Simulation summary

At the r²SCAN+rVV10 level, Sr₃Ga₂As₄ (#12) shows a cell volume of 474.3 Å³ and a number of formula units Z of 2. According to SevenNet-l3i5 (machine-learned potential), TaCo2B2 (I4/mmm) has a cell volume (Z = 2) of 97.33 Å³. At the rev-vdW-DF2 level, TiNiP₂S₆ (#5) shows a cell volume of 381.0 Å³ and a number of atoms in the cell of 20. At the r²SCAN+U+rVV10 level, Ba₁₆CaMn₇I₄₈ (#2) shows a cell volume of 2892 Å³ and a number of formula units Z of 1. At the PET-OMat-S (machine-learned potential) level, TaVIr₁₀ (#44) shows a cell volume of 351.1 Å³ and a number of atoms in the cell of 24. According to r²SCAN+D3(BJ), RuSe₂ (#164) has a cell volume of 57.77 Å³ and a number of atoms in the cell of 3. According to PBE+D3(BJ), WVS₂Se₂ (#187) has a cell volume (Z = 1) of 108.4 Å³. At the r²SCAN level, Bi₁₂O₁₆(PO₄) (#197) shows a cell volume (66 atoms) of 1068 Å³. At the LDA level, gamma-MoC shows a cell volume (2 atoms) of 20.09 Å³. At the r²SCAN+rVV10 level, In₂Ga₂P₃Bi (#35) shows a cell volume (16 atoms) of 404.8 Å³. At the HSE06 level, RhRu₇ (#225) shows a cell volume (Z = 4) of 424.8 Å³. At the PBEsol level, NaLi₃Cl₄ (#44) shows a cell volume of 338.3 Å³ and a number of atoms in the cell of 16. According to PBE, Ba2TiRuO6 (P4/mmm) has a cell volume (Z = 1) of 131.1 Å³ and a volume per atom of 13.11 Å³. According to AM05, MnAu₂ (#139) has a cell volume (6 atoms) of 95.57 Å³. At the WC level, LaAgO (#129) shows a cell volume of 122.8 Å³, a number of formula units Z of 2 and a volume per atom of 20.47 Å³. According to PBE, NaTaO₂S (#123) has a cell volume of 77.89 Å³ and a number of formula units Z of 1.